DFT results

CaCoNiP2 (I-4m2) was studied in PBEsol, where its unit cell volume (Z = 2) equals 136.9 Å³.

monoclinic Cu₄MnTe₃Se (#8) was studied in r²SCAN, where its unit cell volume equals 402.3 Å³ and its number of atoms in the cell equals 18.